{"formula": "tetragonal TaV₈", "sg": "I4/mmm", "xc": "PBEsol", "atomic volume [Å3/atom]": 13.6}
{"formula": "triclinic C₆Si₃SnTi₂", "sg": "P1", "xc": "HSEsol", "remark": "doubtful: this method may have relaxed the cell to another structure than the given one", "calculated smallest valence-to-conduction band gap at the same k-point [eV]": 0.830}
{"formula": "15R-ZnS", "sg": "R3m", "case": "temperature: 300", "xc": "Boltzmann equation in r2SCAN+rVV10", "average κ_lat (r2SCAN+vdW, 300 K) [W/m-K]": 31.2, "lowest principal lattice thermal conductivity at 300 K from the phonon Boltzmann equation with r2SCAN force constants [W/m-K]": 30.48, "κph anisotropy ratio (max/min, 300 K, r2SCAN-BTE)": 1.03, "average phonon linewidth-to-frequency ratio at 300 K from the Boltzmann transport equation with r2SCAN [%]": 1.57, "relative coherence contribution to the lattice thermal conductivity at 300 K (BTE, r2SCAN) [%]": 0.60, "measured": "ZnS (cubic, F-43m): thermal conductivity 27 W/(m K) (single crystal, undoped)"}
{"formula": "monoclinic Cd₃Mg₂Se₂Te₃", "sg": "Cm", "xc": "PET-MAD-S 1.6 (machine-learned potential)", "min. optical phonon freq. at Γ (imag. as negative) [cm-1]": 32.18}
{"formula": "orthorhombic Ca₃MgTe₄", "sg": "Cmmm", "xc": "DD-r2SCANH with spin-orbit coupling", "DD-r²SCANH direct–fundamental gap difference Eg,dir − Eg [eV]": 0.09}
{"formula": "rhombohedral Ca₆HN₆V₂", "sg": "R3̄", "xc": "r²SCAN", "mean Ca Bader volume [Å3]": 12.8, "mean V Bader volume [Å3]": 10.8, "mean N Bader volume [Å3]": 17.9, "mean H Bader volume [Å3]": 14.9}
{"formula": "hexagonal LaMgZn", "sg": "P6̄2m", "xc": "HSE06", "average DOS within approximately ±0.2 eV of the Fermi level [states/eV per atom]": 0.755}
{"formula": "monoclinic BeLaN₃Th", "sg": "P2₁/m", "xc": "r²SCAN", "electron effective mass mn* (density of states) [mₑ]": 0.66, "CB effective density of states at 300 K [cm^-3]": 1.3e+19, "energy offset of the second conduction band from the first [eV]": 1.01, "effective mass of a hole (m*h) [mₑ]": 0.94, "hole density-of-states effective mass [mₑ]": 2.2, "effective density of states in the valence band at 300 K [cm^-3]": 8.2e+19}
{"formula": "monoclinic Ga₃Rh₂Sr₂", "sg": "C2/m", "xc": "r²SCAN", "bulk resistivity times mean free path along the axis where the product is largest [×10⁻¹⁶ Ω m²]": 32.4}
{"formula": "BaSnS2", "sg": "P21/c", "xc": "r2SCAN+rVV10", "mean Bader charge on barium atoms [e]": 1.48, "mean Bader charge on tin atoms [e]": 0.91, "mean Bader charge on sulfur atoms [e]": -1.20}
{"formula": "Ba2ZnO2F2", "sg": "I4/mmm", "case": "(001) surface, ending in F over Ba, from the bulk band edges", "xc": "r²SCAN", "surface IP [eV]": 2.19}
{"formula": "Ba3SnP3", "sg": "P21/c", "case": "Si on P's site, site 4e at 0.34 0.03 0.08", "xc": "HSE06", "remark": "further charges may be stable", "E(0/-1) - E_VBM [eV]": 0.45, "E_CBM - E(0/-1) [eV]": 0.92}